Simulation summary

La2NiPd3Ga2 (space group P3m1) was studied in r2SCAN, where its bulk modulus B0 equals 90 GPa.